compound	symmetry	case	functional	conduction band minimum below the vacuum level [eV]
FeCa4N4(001) slab	Ibca, #73	terminated by N over 2 Ca, from the bulk band edges	HSE06	2.6
MgCaSb(100) slab	I4/mmm, #139	t_film = 4.4 Å	r2SCAN	3.2